We ran HSE06 + spin-orbit coupling on BaGaAsO in P6₃mc and found that its Seebeck coefficient α at 900 K without doping is -642 μV/K.

We ran PBEsol+DMFT at 600 K on MnCr₅N₃ in Cm (double counting: following, bands: pbesol, kelvin: 600) and found that its magnetic-ion character at the poorer band edge in DMFT, set to 0 if gapless or if a wide band determines the gap is 0.00 %.

When Y2V2Fe15 in R-3m is calculated with r2SCAN + spin-orbit coupling, the V orbital moment for magnetization along the c axis is -0.029 Bohr magnetons and the μ_orb of V (spins ∥ a) is -0.029 Bohr magnetons.

When N_{S} in SrCu₂GeS₄ in P3₂21 (on the 6c site with fractional coordinates (0.1, 0.77, 0.5)) is calculated with DD-RSH-CAM, the (0/-) acceptor level above the valence band is 1.30 eV and the (0/-) acceptor level below the conduction band is 1.73 eV.

When Sc₆Ir₂In in Immm is calculated with DFT-r2SCAN, the per-atom electron population of the occupied In(5p) states is 3.0 and the band center ε_5p − E_F of occupied In states is -1.97 eV.

When AgIr₂O₆ in P3̄1m is calculated with DFT-r2SCAN, the incompressibility is 97 GPa.

We ran r2SCAN+rVV10 shifted to the HSE06 gap on Cs₂NaBi in Cmcm and found that its calculated E_onset − E_g is 0.19 eV, its E_onset (direct absorption, α = 10/μm) is 1.71 eV, its direct-transition absorption coefficient α(589 nm) is 46 per μm and its ideal solar cell efficiency η (thickness L = 0.5 μm, direct absorption) is 18.7 %.

We ran r2SCAN+rVV10 on vanadium(IV) telluride (VTe₂) in P6̄m2 and found that its ρλ along the worst axis is 152 ×10⁻¹⁶ Ω m² and its degree of spin polarization of the current is 6 %.